DFT results

formula	space group	method	energy above hull [meV/atom]	cohesive energy [eV/atom]	states at Fermi level [per eV per atom]	unenhanced Sommerfeld coefficient [mJ/(mol K²)]	density [g/cm³]
AlCu₆Ca₁₂	Im3̄, #204	r²SCAN	51	2.80	0.74	33.2	2.75